{"formula": "Zr4CSb2As", "sg": "P-3m1", "case": "(11-20)-oriented surface, 7.2 Å thick film", "xc": "DFT-r2SCAN", "mean distance to the nearest neighbour [Å]": 2.528, "distance between the film's outermost nuclei [Å]": 6.294, "shortest distance between two atoms [Å]": 2.192}
{"formula": "K2O", "case": "nanosheet", "xc": "DFT-r2SCAN", "mean distance to the nearest neighbour [Å]": 2.630, "height between the outermost atoms [Å]": 2.267, "lattice constant a [Å]": 4.111, "mean distance from the K site to its 3 nearest neighbours [Å]": 2.630}
{"formula": "ErSeBr", "sg": "Pmmn", "case": "at the lattice parameters of ErSeI", "xc": "rVV10", "mean distance to the nearest neighbour [Å]": 2.849, "mean distance from the Br site to its 2 nearest neighbours [Å]": 2.841}
{"formula": "MgHgSeTe", "sg": "Pmm2", "case": "on the lattice of CdHgSeTe", "xc": "DFT-PBEsol", "mean distance to the nearest neighbour [Å]": 2.688, "mean distance from the Mg site to its 4 nearest neighbours [Å]": 2.708}
{"formula": "CdZn5SSe5", "sg": "Cm", "case": "+2.4% shear strain between [001] and [010]", "xc": "DFT-PBEsol", "mean distance to the nearest neighbour [Å]": 2.413, "shortest distance from S to its first shell of neighbours [Å]": 2.317, "longest distance from S to its first shell of neighbours [Å]": 2.367}
{"formula": "Ruddlesden-Popper Ba2SnO4", "sg": "I4/mmm", "case": "(100)-oriented surface, 4.2 Å thick film", "xc": "DFT-HSE06", "mean distance to the nearest neighbour [Å]": 2.203, "distance between the film's outermost nuclei [Å]": 3.152, "shortest distance between two atoms [Å]": 2.012}
{"formula": "Be2Ge2P3Sb", "sg": "C2", "case": "on the lattice of Be2Ge2P3As", "xc": "DFT-r2SCAN", "mean distance to the nearest neighbour [Å]": 2.195, "mean distance from the Sb site to its 4 nearest neighbours [Å]": 2.445}
{"formula": "PtNi2Cu3", "sg": "Cm", "case": "(010)-oriented surface, 7.8 Å thick film", "xc": "DFT-PBEsol", "mean distance to the nearest neighbour [Å]": 2.431, "distance between the film's outermost nuclei [Å]": 6.490, "shortest distance between two atoms [Å]": 2.361}
{"formula": "LaPdIn4", "sg": "Cmcm", "case": "(110)-oriented surface, 4.4 Å thick film", "xc": "DFT-r2SCAN", "mean distance to the nearest neighbour [Å]": 2.748, "distance between the film's outermost nuclei [Å]": 3.116, "shortest distance between two atoms [Å]": 2.673}
{"formula": "MgPd3Pt2", "sg": "P-3m1", "case": "on the lattice of MgPd3Ag2", "xc": "DFT-r2SCAN", "mean distance to the nearest neighbour [Å]": 2.702, "mean distance from the Pt site to its 14 nearest neighbours [Å]": 2.922}
{"formula": "CaTiGe2O7", "sg": "C2", "case": "biaxially strained by +1% in the (001) plane, cell otherwise fixed", "xc": "DFT-HSE06", "mean distance to the nearest neighbour [Å]": 1.809, "shortest distance from O to its first shell of neighbours [Å]": 1.726, "longest distance from O to its first shell of neighbours [Å]": 1.941}
{"formula": "rock-salt ZnO", "sg": "Fm-3m", "case": "+1% uniaxial strain along [001], other dimensions held", "xc": "DFT-HSE06", "mean distance to the nearest neighbour [Å]": 2.137, "shortest distance from Zn to its first shell of neighbours [Å]": 2.137, "longest distance from Zn to its first shell of neighbours [Å]": 2.159}
{"formula": "Y2O2Te", "sg": "I4/mmm", "case": "+1.6% strain along [100], no Poisson relaxation", "xc": "DFT-HSE06", "mean distance to the nearest neighbour [Å]": 2.476, "shortest distance from O to its first shell of neighbours [Å]": 2.230, "longest distance from O to its first shell of neighbours [Å]": 2.250}
{"formula": "FeIr2", "sg": "P-3m1", "case": "spins up-up-down", "xc": "DFT-PBEsol", "mean distance to the nearest neighbour [Å]": 2.570}
{"formula": "AuNCO", "sg": "Pm", "case": "on the lattice of AgNCO", "xc": "rev-vdW-DF2", "mean distance to the nearest neighbour [Å]": 1.430, "mean distance from the Au site to its 2 nearest neighbours [Å]": 2.093}
{"formula": "RhAl", "sg": "P213", "case": "at the lattice parameters of PtAl", "xc": "DFT-r2SCAN", "mean distance to the nearest neighbour [Å]": 2.542, "mean distance from the Rh site to its 7 nearest neighbours [Å]": 2.615}
{"formula": "TiPd8", "sg": "I4/mmm", "case": "(001)-oriented surface, 7.7 Å thick film", "xc": "DFT-r2SCAN", "mean distance to the nearest neighbour [Å]": 2.630, "distance between the film's outermost nuclei [Å]": 5.886, "shortest distance between two atoms [Å]": 2.568}
{"formula": "Nb2Cu", "sg": "I4/mcm", "case": "(101)-oriented surface, 13.3 Å thick film", "xc": "DFT-r2SCAN", "mean distance to the nearest neighbour [Å]": 2.574, "distance between the film's outermost nuclei [Å]": 11.82, "shortest distance between two atoms [Å]": 2.420}
{"formula": "Ta2MnIn", "sg": "P4/mmm", "case": "at the lattice parameters of Hf2MnIn", "xc": "DFT-r2SCAN", "mean distance to the nearest neighbour [Å]": 2.795, "mean distance from the Ta site to its 13 nearest neighbours [Å]": 2.996}
{"formula": "Zr3Ir2PdAl3", "sg": "P-62m", "case": "(10-10) surface, 12.3 Å film", "xc": "DFT-r2SCAN", "mean distance to the nearest neighbour [Å]": 2.632, "distance between the film's outermost nuclei [Å]": 10.82, "shortest distance between two atoms [Å]": 2.554}
{"formula": "epsilon-Ag3Sn", "sg": "Pmmn", "case": "+2% biaxial strain in the (100) plane, other dimensions held", "xc": "DFT-r2SCAN", "mean distance to the nearest neighbour [Å]": 2.974, "shortest distance from Sn to its first shell of neighbours [Å]": 2.991, "longest distance from Sn to its first shell of neighbours [Å]": 3.088}
{"formula": "Li2MnGeSe4", "sg": "I-42m", "case": "uud state", "xc": "DFT-PBEsol", "mean distance to the nearest neighbour [Å]": 2.423}